DFT results

Task: estimate the r²SCAN+rVV10 result for Co [Im-3m].
Answer: volume of the unit cell 21.70 Å³ and number of atoms in the cell 2

Task: estimate the r²SCAN result for TaNF [P2<sub>1</sub>/c, monoclinic].
Answer: volume of the unit cell 136.8 Å³ and number of formula units Z 4

Q: What does GGA-PBE give for SnSe [P4/nmm, tetragonal]?
A: The volume of the unit cell (Z = 2) is 118.3 Å³.

Task: estimate the PET-OMAD-S+D3(BJ) (machine-learned potential) result for Al2Se3 [Cc].
Answer: volume of the unit cell (Z = 4) 464.6 Å³

Task: estimate the r²SCAN result for Sb2SiO5 [C2/c].
Answer: volume of the unit cell (Z = 8) 1107 Å³

Task: estimate the GGA-PBE result for RbNa<sub>2</sub>I<sub>3</sub> [P-3m1, trigonal].
Answer: volume of the unit cell 240.4 Å³, number of formula units Z 1 and volume per atom 40.06 Å³

Q: What does r²SCAN+rVV10 give for Ag2SnTe2S [Cmc21]?
A: The volume of the unit cell (24 atoms) is 711.4 Å³ and the volume per atom is 29.64 Å³.

Q: What does PET-OMat-S (machine-learned potential) give for pyrite-type ZnSe2 [Pa-3]?
A: The volume of the unit cell (12 atoms) is 259.6 Å³.